First-principles data

PET-MAD-S 1.6 (machine-learned potential) predicts that Hg6 S1 Se1 Te4 [P3m1] has a unit cell volume of 395.7 Å³ and a number of formula units Z of 1. DFT-PBE gives Hg2SSe [Cm] a volume of the conventional unit cell (24 atoms) of 671.0 Å³.